- BaPr2FeS5 (I4/mcm): r2SCAN meta-GGA max. spin moment in a sphere (excl. 4f moments) 3.24 μ_B